Calculated properties

With PBE, we obtain for orthorhombic Nd5Mn14B10 (Fmmm, No. 69) a volume of the conventional unit cell of 1448 Å³, a number of atoms in the cell of 116 and a volume per atom of 12.48 Å³.
With r2SCAN, we obtain for orthorhombic LuSiNO2 (Imma, No. 74) a volume of the conventional unit cell (20 atoms) of 187.2 Å³ and a volume per atom of 9.360 Å³.